First-principles data

[DFT (PBEsol)] SrHfNbVO8 (#8): hole mass (harmonic mean over directions) = 2.388 m_e, shear modulus (Hill average) = 27.31 GPa, Young's modulus (Hill average) = 69.83 GPa, highest zone-centre vibration of the computed cell = 941.4 cm⁻¹, energy of mixing from SrHfV2O8 and SrHfNb2O8 in the C2/m structure = 4.750 meV/atom, Poisson's ratio (Hill average) = 0.279
[r²SCAN+D3(BJ)] Mg2CdI6 (#12), external pressure of 8 GPa: hole mass (harmonic mean over directions) = 0.708 m_e
[DFT-LDA] Si2C3 (#12): hole mass (harmonic mean over directions) = 0.424 m_e
[v2-sregTM] half-Heusler TiIrSb: hole mass (harmonic mean over directions) = 0.590 m_e
[r²SCAN+D4] CaGaAsO (#186), +0.75% shear deformation between [0001] and [1-100]: hole mass (harmonic mean over directions) = 0.237 m_e, energy relative to the unstrained cell = 0.127 meV/atom, shear stress = 0.262 GPa
[PBEsol+U] MgCd2AsClI2 (#6) (remark: doubtful): hole mass (harmonic mean over directions) = 0.329 m_e
[DFT (r2SCAN)] ScAl2N3 (#119) (remark: doubtful): hole mass (harmonic mean over directions) = 1.771 m_e
[WC] CsKPb2As2 (#156): hole mass (harmonic mean over directions) = 0.399 m_e
[rVV10] C8H8BrNO2 (#4), +2.25% shear deformation between [100] and [010] (remark: doubtful: the cell isn't fully relaxed): hole mass (harmonic mean over directions) = 8.776 m_e, energy relative to the unstrained cell = 0.110 meV/atom, shear stress = 0.141 GPa
[LDA+U] Sr2CuInO3S (P4/nmm): hole mass (harmonic mean over directions) = 0.907 m_e
[DFT (PBEsol)] CsSn2F5 (I4/mmm): hole mass (harmonic mean over directions) = 0.905 m_e
[r²SCAN+SOC] La3LuS6 (#156): hole mass (harmonic mean over directions) = 0.549 m_e